When C2H [P-3m1, no. 164] is calculated with LDA, the total magnetic moment is 0.00 μB/formula unit.
When Y3SnSe2 [C2/c, no. 15] is calculated with r2SCAN, the total spin moment per formula unit is 0.00 μB.
When BaCoO2H [P4/mmm] is calculated with LDA (remark: another spin order may be lower), the net magnetic moment is 1.82 μB/formula unit.
We ran r²SCAN+rVV10 on ZrNbAs [I4/mmm, no. 139] and found that its net magnetic moment per formula unit is 0.00 μB.
When LiSi11B6 [Cmce, no. 64] is calculated with r2SCAN, the total spin moment per formula unit is 0.00 μB.
When YFe4Sn6 [I-42m] is calculated with r2SCAN, the net moment per formula unit is 9.27 μB.
When B1 chromium mononitride is calculated with PBE (remark: not the ground state), the magnetic moment is 2.46 μB per formula unit.
When MoRh2Co [Cmcm, no. 63] is calculated with r2SCAN (remark: doubtful; other calculations of this phase find no net moment), the net magnetic moment per formula unit is 1.41 μB.
When CaLa2Cu [P4/mmm] is calculated with r2SCAN, the net moment is 0.00 μB per formula unit.
We ran r²SCAN0 on alpha-cristobalite silicon dioxide [P41212, no. 92] and found that its total magnetic moment is 0.00 μB/formula unit.
We ran r2SCAN on BaCd2Tl2 [I4/mmm, no. 139] and found that its net magnetic moment is 0.00 μB/formula unit.
We ran MS0 on Nb2TiVS6O2 [C2/m, no. 12] (remark: another spin order may be lower) and found that its total spin moment is 2.23 μB/formula unit.
When Ga2Al4O9 [P-3c1, no. 165] is calculated with HSE06, the magnetic moment per formula unit is 0.00 μB.
When MnSbSe2I [C2/m, no. 12] is calculated with PBE (remark: other calculations of this phase find no net moment), the magnetic moment is 5.0 μB per formula unit.
We ran r2SCAN on MnFe3 [P4/mmm, no. 123] (remark: other calculations of this phase find no net moment) and found that its magnetic moment per formula unit is 11.63 μB.
When LiFeF4 [P21/c, no. 14] is calculated with PBE+U, the magnetic moment per formula unit is 0.00 μB.
We ran r2SCAN on Cs2BaNpO6 [Fm-3m, no. 225] and found that its net magnetic moment per formula unit is 1.0 μB.
When MoVS2Se2 [P3m1] is calculated with optB86b-vdW (remark: another spin order may be lower), the total magnetic moment is 0.78 μB/formula unit.
We ran HSE06 on Cd3V2O8 [Cmce] and found that its net moment per formula unit is 0.00 μB.
We ran SCAN on MnNbZn4 [F-43m, no. 216] (remark: another spin order may be lower) and found that its total magnetic moment is 0.69 μB per formula unit.
When Sr2CaZn [Imm2] is calculated with r2SCAN, the net magnetic moment is 0.00 μB/formula unit.
When CoPt2Pd [P4/mmm, no. 123] is calculated with r2SCAN, the magnetic moment is 3.09 μB per formula unit.
When Li2CeN2 [P-3m1] is calculated with r2SCAN, the magnetic moment is 0.00 μB per formula unit.
We ran r²SCAN+rVV10 on K2PtZn [P-3m1, no. 164] and found that its magnetic moment per formula unit is 0.00 μB.
When NaZn2O(BO3) [P21/c] is calculated with r2SCAN, the magnetic moment per formula unit is 0.00 μB.
We ran PBE on PdCrO2 [C2/m] and found that its magnetic moment is 0.00 μB per formula unit.
When CuBe2BS4 [Pmn21, no. 31] is calculated with r2SCAN, the magnetic moment is 0.00 μB/formula unit.
When NiCu3Al [R3m] is calculated with PBEsol, the magnetic moment per formula unit is 0.10 μB.
When KRuF6 [R-3] is calculated with LDA (remark: other calculations of this phase find no net moment), the net magnetic moment per formula unit is 3.00 μB.
When Cs2PuO2F4 [C2/m, no. 12] is calculated with r2SCAN, the magnetic moment is 2.00 μB/formula unit.
We ran optB86b-vdW on niobium oxynitride (NbON) [Pca21, no. 29] and found that its total spin moment is 0.00 μB per formula unit.
We ran r2SCAN on Ru2Ga2Al [I4/mmm] and found that its net magnetic moment is 0.00 μB/formula unit.